Computed values

According to PBEsol, C1 N1 Ti2 (P4/mmm, tetragonal) has an aggregate compressional wave velocity V_P of 10.38 km s⁻¹, an aggregate shear-wave velocity V_S of 6.334 km s⁻¹ and a Θ_D (elastic) of 981.0 K.
At the r2SCAN+U+rVV10 level, Mn1 O3 Sc1 (Cc, monoclinic) shows a crystal density of 4.52 g cm⁻³. As measured, Mn1 O3 Sc1 (P63cm) has a density of 4350 kg/m³.
At the r²SCAN level, Ac2PtHg4In4 (P4/mmm) shows a crystal density of 10.71 g cm⁻³, an E_coh per atom of 2.72 eV/atom and a N(E_F) of 0.42 per eV per atom.
According to r²SCAN, Au6 Ca2 Zn11 (R-3m, rhombohedral) has a crystal density of 10.23 g cm⁻³, an energy above the convex hull of competing phases of 8 meV atom⁻¹, an E_coh per atom of 2.51 eV/atom and a N(E_F) of 0.34 per eV per atom.
At the vdW-DF3-opt2 level, Bi1 Rb1 S1 Te1 (R3m, rhombohedral) shows a crystal density of 5.72 g cm⁻³ and an energy above the convex hull of competing phases of 14 meV atom⁻¹.
At the r²SCAN level, Al1 Ni1 S2 (Cmmm, orthorhombic) shows a volume of 19 Å³/atom.
According to PBE, the (11-20) face of NaYF4 (sodium yttrium fluoride) (R-3m, rhombohedral) (t_film = 3.9 Å) has a mean nearest-neighbor separation of 2.175 Å, a slab thickness d between the centres of the outermost atoms of 2.548 Å and a minimum distance between any two atoms of 2.132 Å.
According to r²SCAN, Ti (titanium) (P6/mmm, hexagonal) has a lowest zone-center optical phonon frequency (negative if imaginary) of 154.9 cm-1.
At the PBEsol level, Be1 C2 N4 Na2 (Pn-3m, cubic) shows a magnetic moment per atom of 0.0 μB/atom.
At the PBEsol level, Ba1 Ir2 P2 (I4/mmm, tetragonal) shows a crystal density of 9.99 g cm⁻³ and a N(E_F) of 0.53 per eV per atom.
At the r²SCAN level, Li2 S3 Zr1 (C2/c, monoclinic) shows a crystal density of 3.12 g cm⁻³, an energy above the convex hull of competing phases of 18 meV atom⁻¹ and an E_coh per atom of 4.66 eV/atom.
According to r2SCAN+rVV10, Ga1 O1 Y1 (P4/nmm, tetragonal) has a minimum principal-axis plasma energy ħω_p,min of 0.81 eV, a solar absorptance of a flat surface of 31 %, a negative of the ratio of the real to the imaginary part of the permittivity at 1064 nm of 5.95, a reflectance at 1064 nm of 71 %, a visible light transmittance of a film 10 nm thick of 74 % and a polarization-dependent reflectance difference (1064 nm) of 74 points.
According to r²SCAN, Co(IO3)2 (cobalt iodate) (P2_1, monoclinic) has a volume of 15 Å³/atom.
According to r2SCAN+rVV10, NbBr3F6 (C2) has a magnetic moment per atom of 0.0 μB/atom.
According to r2SCAN+rVV10, F5 Fr2 O1 Pa1 (I4mm, tetragonal) has a magnetic moment per atom of 0.0 μB/atom.
According to RPBE, Al3 Ir1 (P6_3/mmc, hexagonal) (-3% equibiaxial strain in (0001)) has a volume of 15 Å³/atom.